Within r²SCAN, for its lowest face, SrRuO3 (space group C2/c) is found to have a surface energy of 1.12 J/m².
Within r²SCAN+rVV10, for its lowest face, Mg3HgSe4 (space group P-43m) is found to have a surface energy of 0.55 J/m².